1. vanadium(IV) sulfide [Fmm2, No. 42]: r2SCAN+rVV10 largest sphere-integrated spin magnetic moment 0.92 μ_B